PBE+U run on Nd2MnRhO6 (P21/c) finished: unit-cell volume = 247.6 Å³, number of atoms in the cell = 20, volume per atom = 12.38 Å³
GFN1-xTB (tight binding) run on 3R-WSe2 (remark: doubtful: it relaxed to a cell whose proportions differ from the given one's by over 8%) finished: volume of the unit cell (hexagonal axes, 9 atoms) = 168.7 Å³
DFT (r2SCAN) run on AlRh3 (I4/mmm, No. 139) finished: volume of the conventional unit cell (8 atoms) = 109.3 Å³
DFT (PBEsol) run on B1 YSb finished: volume of the conventional unit cell (Z = 4) = 228.9 Å³, volume per atom = 28.61 Å³
DFT-LDA run on CN (Pnnm, No. 58) finished: unit cell volume (Z = 4) = 49.00 Å³
PET-OMat-S+D3(BJ) (machine-learned potential) run on cubic ZnSe finished: volume of the conventional unit cell = 181.4 Å³, number of formula units Z = 4, volume per atom = 22.67 Å³
DFT (PBEsol) run on AgLiZnS2 (I-4m2) finished: unit-cell volume (10 atoms) = 168.3 Å³
DFT (r2SCAN) run on Pt8ZnCd5Al2 (Amm2) finished: unit cell volume (32 atoms) = 513.2 Å³
PET-OMat-S (machine-learned potential) run on CoRh (P-3m1, No. 164) finished: cell volume V = 76.20 Å³, number of formula units Z = 3
SevenNet-l3i5 (machine-learned potential) run on Ni2Co2WSi7 (R3m, No. 160) finished: unit-cell volume (hexagonal axes) = 481.9 Å³, number of formula units Z = 3
DFT (r2SCAN) run on GaAgTe2 (P1, No. 1) finished: volume of the unit cell = 256.7 Å³, number of atoms in the cell = 8
PET-OMat-S (machine-learned potential) run on AgSi (P21/m, No. 11) finished: unit cell volume (4 atoms) = 71.33 Å³
PET-OMat-S (machine-learned potential) run on Al3AuCo (P3m1, No. 156) finished: cell volume = 77.49 Å³, number of formula units Z = 1
vdW-DF-cx run on LiPtIn2 (Fm-3m) finished: volume of the unit cell = 286.1 Å³, number of formula units Z = 4
DFT (r2SCAN) run on Hg7Mg2 (P-3m1, No. 164) finished: volume of the unit cell = 210.8 Å³, number of atoms in the cell = 9
hybrid DFT (HSE06) run on infinite-layer CuSrO2 finished: unit cell volume (Z = 1) = 52.84 Å³
r²SCAN+SOC run on AuCuLu10 (I4/mmm, No. 139) finished: unit cell volume = 632.8 Å³, number of formula units Z = 2, volume per atom = 26.36 Å³
DFT (PBE) run on PbSiBi2 (P3m1, No. 156) finished: volume of the unit cell = 119.7 Å³, number of atoms in the cell = 4, volume per atom = 29.92 Å³
DFT (PBEsol) run on ZnAg2BaSi (Imm2, No. 44) finished: unit cell volume (10 atoms) = 218.0 Å³
r²SCAN+rVV10 run on SnPt2SeS2 (C2/m) finished: unit-cell volume = 491.7 Å³, number of formula units Z = 4, volume per atom = 20.49 Å³
PET-OMat-S (machine-learned potential) run on NiCu2Ir (I4/mmm, No. 139) finished: conventional cell volume (Z = 2) = 98.71 Å³
r²SCAN+rVV10 run on V2PaTl3Te6 (C2/m, No. 12) finished: unit cell volume = 734.9 Å³, number of atoms in the cell = 24, volume per atom = 30.62 Å³
SevenNet-0 (machine-learned potential) run on Ni4Co5Mn (Pmmm, No. 47) finished: conventional cell volume = 107.4 Å³, number of formula units Z = 1, volume per atom = 10.74 Å³
PET-OMat-S (machine-learned potential) run on ilmenite-type MnCoO3 finished: conventional cell volume (hexagonal axes, Z = 6) = 303.5 Å³
DFT (PBEsol) run on InTa4GeN2 (P-6m2, No. 187) finished: unit-cell volume (Z = 1) = 115.3 Å³
PET-OMAD-S (machine-learned potential) run on Sc4CS3 (I4/mmm, No. 139) finished: unit cell volume (Z = 2) = 256.1 Å³
DFT-LDA run on MoCr2O9 (P4/mmm, No. 123) finished: cell volume V = 144.1 Å³, number of atoms in the cell = 12, volume per atom = 12.01 Å³
DFT (r2SCAN) run on PrHfSbO6 (P312) finished: cell volume (9 atoms) = 128.1 Å³, volume per atom = 14.23 Å³
rev-vdW-DF2 run on PdPt3Te8 (R-3m, No. 166) finished: unit cell volume (hexagonal axes) = 961.9 Å³, number of atoms in the cell = 36
DFT (PBE) run on Li5AlSe4 (P21/m) finished: volume of the conventional unit cell (Z = 2) = 392.8 Å³
optB86b-vdW run on rock-salt NbC (Fm-3m) finished: cell volume V = 89.52 Å³, number of atoms in the cell = 8
r²SCAN+rVV10 run on GaCuTeS (Cc, No. 9) finished: cell volume V (Z = 4) = 357.3 Å³, volume per atom = 22.33 Å³